With r2SCAN meta-GGA, we obtain for RhPt6In (space group C2/m) an electric field gradient V_zz at Rh of 2.04 ×10²¹ V/m², an EFG asymmetry (Rh) of 0.59, an electric field gradient V_zz at In of -0.99 ×10²¹ V/m², an EFG asymmetry (In) of 0.66, an In quadrupolar coupling magnitude of 18.5 MHz and a highest nuclear quadrupole resonance frequency of indium of 2.97 MHz.
Calculations on TiCoRhSi (space group Cmmm) (at 2.5 GPa) with r2SCAN meta-GGA yield a density of states within about 0.4 eV of the Fermi energy of 0.596 states/eV per atom.
Calculations on tetragonal intermetallic Pd14ZnAl (space group P4/mmm) with r2SCAN meta-GGA yield a NN Pd–Al separation of 2.70 Å, a first-neighbor distance r(Pd–Pd) of 2.70 Å and a NN Pd–Zn separation of 2.71 Å.
Calculations on NaMnHfS4 (space group Cm) with HSE06 hybrid DFT yield a calculated energy gap for one spin direction of 2.14 eV.
Calculations on chalcostibite CuSbS2 with r2SCAN+rVV10 yield an electron effective mass m* (in-plane) of 0.52 m₀, a DOS effective mass m_d* of the conduction band of 2.1 m₀, a CB effective density of states at room temperature of 7.8e+19 cm⁻³, an energy difference between the first and second conduction bands of 0.00 eV, a hole effective mass of 2.3 m₀ and an in-plane hole mass of 2.0 m₀.
With r2SCAN meta-GGA, we obtain for triclinic cesium lithium titanium oxide (Cs2Li2TiO4) (space group P-1) a cell volume per atom of 17.1 A^3/atom.
With r2SCAN+rVV10 with HSE06 band edges, we obtain for S vacancy in Rb2SrThS4 (space group P2/m) (site 2m at 0.26 0 0.7, in the growth that favours it most) (remark: further charges may be stable) a formation energy (charge +2, Fermi level at VBM) of -3.57 eV, a formation energy (charge +1, Fermi level at VBM) of -1.72 eV and a formation energy (charge 0, Fermi level at VBM) of 1.39 eV.
With HSE06 hybrid DFT, we obtain for monoclinic cesium lanthanum erbium telluride (Cs3La2ErTe6) (space group C2/m) (remark: 4f levels left out) a calculated direct band gap of 2.54 eV, a calculated band-gap energy (incl. SOC) of 1.84 eV and a calculated spin-orbit-corrected direct band-gap energy of 2.44 eV.
With r2SCAN meta-GGA, we obtain for KGa(SeO3)2 (space group Pnma) (at 600 K) a cubic-to-harmonic force ratio in percent at classical thermal displacements of 22, a percent of heat-carrying phonon scattering due to four-phonon processes of 30 and a percentage contribution of tunneling to thermal conductivity of 48.
With r2SCAN meta-GGA, we obtain for monoclinic MnGa2S4 a √⟨u_a²⟩ of Mn at 298 K of 0.127 Å, a square root of the b-axis mean-square displacement of Mn at 298 K of 0.118 Å, a Mn c-axis RMS displacement at 298 K of 0.114 Å, a √⟨u_a²⟩ of Ga at 298 K of 0.101 Å, a square root of the b-axis mean-square displacement of Ga at 298 K of 0.094 Å and a Ga c-axis RMS displacement at 298 K of 0.092 Å.
Calculations on cubic intermetallic Y4RuIn (space group F-43m) with r2SCAN meta-GGA yield a partial DOS of Y 4d states at E_F per eV and Y atom of 0.74, a partial DOS of Ru 4d states at E_F per eV and Ru atom of 0.41, a partial DOS of In 5s states at E_F per eV and In atom of 0.010 and a partial DOS of In 5p states at E_F per eV and In atom of 0.41.
With r2SCAN+rVV10, we obtain for monoclinic Bi3 Cl1 S2 Se2 (space group C2/m) a valence-band hole effective mass at an angle of 17° to the reciprocal axis c* of 0.14 m₀, a hole effective mass along the b axis of 0.62 m₀ and an effective mass of holes at 17° to the a-axis of 1.7 m₀.
With r2SCAN meta-GGA, we obtain for a (01-13) slab of trigonal scandium carbide (Sc2C) (space group P-3m1) (a half layer of Sc termination above a half layer of C, a half layer of Sc and Sc) an azimuthally averaged tensile surface stress of 1.0 N/m.
Calculations on trigonal potassium calcium uranium chloride (KCaUCl6) (space group P-31c) with r2SCAN+U yield a cell volume per atom of 33.0 A^3/atom.
Calculations on thortveitite-type Sc2Ge2O7 (space group C2/m) (+1.5% biaxial strain in the (100) plane, other dimensions held) with GGA-PBEsol yield a lowest zone-center optical phonon frequency (negative if imaginary) of -40.16 1/cm.
Calculations on cubic cadmium oxide (CdO) (space group Fm-3m) (+1.2% equibiaxial strain in (001)) with SCAN yield a density of states within about 0.2 eV of the Fermi energy of 0.066 states/eV per atom, a strain energy per atom of 2.338 meV/atom and a mean in-plane stress σ_∥ (positive = tensile) of 2.350 GPa.
With PBEsol+DMFT at 600 K with a fixed double counting, paramagnetic, we obtain for triclinic terbium chromium molybdenum sulfide (TbCrMo5S8) (space group P1) (double counting: fixed, kelvin: 600) (remark: 4f moments left out) a ratio of the DMFT effective mass to the band mass of 1.80, a Sommerfeld coefficient γ per formula unit from DMFT of 35.6 mJ/(mol K²), a long-lived local magnetic moment (DMFT) of 0.90 μB and an instantaneous local moment from dynamical mean-field theory of 2.03 μB.
Calculations on trigonal strontium scandium ruthenium oxide (Sr3ScRu2O9) (space group P-3m1) with r2SCAN meta-GGA yield a scandium 3d occupation number per atom of 1.3, a barycentre of the filled part of the Sc 3d band referenced to the Fermi energy of -4.31 eV, a ruthenium 4d occupation number per atom of 5.7, a barycentre of the filled part of the Ru 4d band referenced to the Fermi energy of -4.56 eV, an oxygen 2p occupation number per atom of 5.0 and a barycentre of the filled part of the O 2p band referenced to the Fermi energy of -3.86 eV.
Calculations on triclinic F5 Ni3 O1 (space group P1) with r2SCAN+U yield a distance to the convex hull of 68 meV/atom and a mass density of 4.81 g/cm^3.
Calculations on monoclinic C6H4N3NaO3S (space group P21/c) with HSE06 hybrid DFT yield a calculated E_g of 4.34 eV.
With HSE06 hybrid DFT, we obtain for orthorhombic thulium silver selenide (TmAgSe2) (space group P212121) (remark: 4f levels left out) a calculated E_g of 2.05 eV.
Calculations on γ-MoC with r2SCAN meta-GGA yield a pressure coefficient dω/dp of the highest optical phonon of 2.8 cm-1/GPa, a Grüneisen parameter of the highest-frequency mode of 1.67, a smallest Gruneisen parameter of phonon modes at 50 cm-1 and above of 1.67 and a B_0 of 361 GPa.
Calculations on triclinic magnesium niobium oxide (MgNb4O10) (space group P1) with r2SCAN meta-GGA yield a max. phonon frequency of 874 1/cm, a maximum longitudinal phonon frequency at the Gamma point of 872 1/cm, an average phonon frequency of 381 1/cm, a T_D derived from the average phonon frequency of 730 K, a largest frequency gap in the phonon band structure of 0 1/cm and a phonon zero-point energy E_ZP of 70.8 meV/atom.
Calculations on TbYCr2O8 (space group F222) with r2SCAN+U yield a net magnetisation without the 4f contribution of 2 μB per formula unit and a magnetization excluding 4f moments of 0.15 T.
With r2SCAN+rVV10, we obtain for C15 PrMg2 (100) on a tetragonal InPS4 (100) substrate a d_min (film–substrate) of 2.46 Å and a dipole-induced potential shift at the interface of -1.52 eV.
With r2SCAN+D3(BJ), we obtain for a freestanding sheet of orthorhombic Nb1 S1 Se3 W1 (space group Pmn21) (number of layers: 1) a cleavage energy E_cl of 0.48 J/m².
Calculations on tetragonal intermetallic Ba3Zn2In (space group P4/mmm) with r2SCAN meta-GGA yield a formation enthalpy of -0.28 eV/atom.
With r2SCAN+rVV10, we obtain for orthorhombic intermetallic Ca5Al2Bi6 (space group Pbam) a cell volume per atom of 30.6 A^3/atom.
Calculations on a (11-20) slab of rhombohedral calcium mercury bromide (CaHgBr2) (space group R-3m) (10.4 Å thick) with HSE06 hybrid DFT (remark: doubtful: the result may owe much to the strain of another method's geometry) yield a surface EA of 2.18 eV.
With HSE06 hybrid DFT, we obtain for the H-B pair (H_i–B_Mg) in cubic magnesium oxide (MgO) (space group Fm-3m) (remark: shallow levels aren't counted) a most positive stable net charge of 2 e and a lower limit of the stable charge-state range of 0 e.
With r2SCAN meta-GGA, we obtain for cubic intermetallic HfMnRuIr (space group F-43m) a K_0 of 209 GPa.
Calculations on monoclinic ruthenium iridium silicide (RuIrSi2) (space group Cm) with r2SCAN meta-GGA yield a G-modulus of 116 GPa, an E of 303 GPa, a Poisson coefficient of 0.31, a mass density of 11.2 g/cm^3, a bulk modulus B of 258 GPa and a universal anisotropy index A^U of 0.61.